- rhombohedral As1 Hg1 In1 Se1 in R3m: PBE magnetic moment 0.00 μB/formula unit
- rhombohedral Mo6 S2 Se6 Th1 in R-3: r²SCAN+rVV10 magnetic moment per formula unit 0.00 μB
- tetragonal Ca2 Cd1 N2 in I4/mmm: r²SCAN+rVV10 total magnetic moment 0.00 μB/formula unit
- orthorhombic Co1 O7 Re1 V1 in Cmc2_1: r²SCAN+U (remark: the magnetic order is undecided) total spin moment 3.0 μB per formula unit
- monoclinic S4 Se2 Ta2 V1 in Cm: r²SCAN+rVV10 net moment 0.00 μB/formula unit
- rhombohedral C1 Cl2 Ta2 in R-3m: r2SCAN magnetic moment 0.00 μB per formula unit
- MnSO3F in P21/c: r2SCAN (remark: another spin order may be lower) magnetic moment 4.00 μB/formula unit
- monoclinic Ba5 Nb5 O14 in P2/m: r2SCAN (remark: the magnetic order is undecided) net magnetic moment 0.40 μB/formula unit
- Y3Cu5 in Cmcm: r2SCAN total spin moment per formula unit 0.00 μB
- tetragonal Be1 Sn1 Te4 Tl2 in I-42m: r²SCAN+rVV10 magnetic moment 0.00 μB per formula unit
- hexagonal Br6 Ce1 La1 in P-6: PBE+D3(BJ)+U total spin moment 1.00 μB per formula unit
- triclinic Ba3 Mg8 O32 P8 Sb1 in P-1: r²SCAN0 (remark: the magnetic order is undecided) net magnetic moment 1.00 μB per formula unit
- triclinic As7 Cs1 K2 P4 in P1: r2SCAN total spin moment per formula unit 0.00 μB
- orthorhombic Al3 Fe5 in Cmmm: PBEsol net moment per formula unit 3.35 μB
- SmCoGe in Pnma: r2SCAN (remark: 4f moments left out) magnetic moment 0.00 μB/formula unit
- FeNi4Cu2 in C2/m: PBEsol magnetic moment 4.56 μB/formula unit
- LiLa2SbO6 in R-3: r2SCAN M_tot 0.00 μB per formula unit
- LaYTe3 in Pnma: HSE06 magnetic moment 0.00 μB per formula unit
- LiBi4CoO8 in P-1: r²SCAN+U M_tot 0.00 μB per formula unit
- cubic barium samarium niobate in Fm-3m: r²SCANh (remark: 4f moments left out) magnetic moment 0.00 μB per formula unit
- rhombohedral Cu3 Mo1 O12 W3 Y1 in R-3: HSE03 M_tot 0.00 μB per formula unit
- Cs2Mg2(SO4)3 in P213: r2SCAN net moment 0.00 μB/formula unit
- hexagonal Lu1 O2 Tl1 in P6_3/mmc: PBE total magnetic moment per formula unit 0.00 μ_B
- cubic molybdenum trifluoride in Pm-3m: HSE06 (remark: other calculations of this phase find no net moment) net moment per formula unit 3.0 μB
- triclinic O2 S3 Sb2 Sr2 in P-1: r2SCAN total spin moment 0.00 μB per formula unit
- monoclinic barium tellurite in P2_1/m: PBE0 M_tot 0.00 μB per formula unit
- orthorhombic K2 Pd1 Pt1 in Pmma: optB86b-vdW (remark: the magnetic order is undecided) net moment per formula unit 0.18 μB
- orthorhombic Mn2 Rh1 Sc3 Si3 in Amm2: r2SCAN total magnetic moment per formula unit 0.00 μB
- monoclinic Nd1 O8 Rb1 W2 in C2/c: r2SCAN (remark: 4f moments left out) magnetic moment per formula unit 0.00 μB
- hexagonal B3 O6 Si1 in P-6: r2SCAN magnetic moment per formula unit 0.00 μB
- monoclinic Al1 Fe1 Li1 Te4 in Pc: r2SCAN magnetic moment 0.00 μB/formula unit
- monoclinic Li1 N3 Ti1 in C2/m: r²SCAN+D4 total spin moment per formula unit 0.00 μB